Simulation summary

CaMgAg2Au3 in C2 by r²SCAN -> unit cell volume 273.1 Å³, number of formula units Z 2
HfTiN2F2 in P-4m2 by rVV10 -> volume of the unit cell 65.99 Å³, number of formula units Z 1, volume per atom 11.00 Å³
Zn2Si2O3(BO3)2 in P21 by r²SCAN+rVV10 -> cell volume 379.8 Å³, number of formula units Z 2, volume per atom 12.66 Å³
PuGe3 in Pm-3m by LDA (remark: not the ground state) -> unit-cell volume (Z = 1) 71.00 Å³, volume per atom 17.75 Å³
MgMnPt4Au2N2 in I4/mmm by GGA-PBEsol (remark: not the ground state) -> conventional cell volume (Z = 2) 276.7 Å³
Pd5O8 in F-43m by MACE-MPA-0 (machine-learned potential) -> cell volume V 698.4 Å³, number of formula units Z 4
Sb4Ga3P5As2 in R3m by PET-OMAD-S (machine-learned potential) -> cell volume V (hexagonal axes, Z = 3) 1141 Å³, volume per atom 27.17 Å³
LiMgAlF6 in P312 by r²SCAN -> unit cell volume 86.04 Å³, number of atoms in the cell 9, volume per atom 9.560 Å³
V2HfCN2 in P3m1 by SevenNet-l3i5 (machine-learned potential) -> unit cell volume 118.3 Å³, number of atoms in the cell 12, volume per atom 9.857 Å³
Nb2Sn in I4/mmm by r²SCAN -> unit cell volume 114.8 Å³, number of formula units Z 2
Mg4GaNbO8 in F-43m by PET-MAD-S 1.6 (machine-learned potential) -> unit-cell volume 596.6 Å³, number of atoms in the cell 56, volume per atom 10.65 Å³
Sc2HfIr2 in P-3m1 by vdW-DF3-opt2 -> cell volume 97.48 Å³, number of formula units Z 1